r2SCAN+D4 gives H₅IO₃ in Pna2₁ a Vzz(I) of 196.27 10²¹ V/m², an I quadrupolar asymmetry parameter ηQ of 0.01 and a frequency of the upper ¹²⁷I NQR line of 979.5 MHz.